compound & space group & functional & calculated monolayer energy gap [eV] \\
\hline
As2Se3 & P21/c & HSE & 2.58 \\
NbTe2 & R3m & HSE & 0.42 \\
Ca₃Fe₂O₅Br₂ & I4/mmm & HSE & 3.69 \\
V₃IBr₇ & Cm & HSE & 1.22 \\
Ni₂MnS₆ & C2/m & HSE & 0.88 \\
LiC₅H₃O₄N₂·H₂O & P1 & r²SCAN+rVV10 & 3.69 \\
Ca₂AtCl₃ & C2/m & HSE & 4.81 \\
In₂Te₅ & C2/c & HSE & 1.79 \\
LiInP₂Se₆ & C2 & HSE & 2.30 \\
AuP₁₀ & P-1 & HSE & 1.67 \\
LiInCl₄ & C2/m & HSE & 5.02 \\
GePTe & Pnna & HSE & 2.03 \\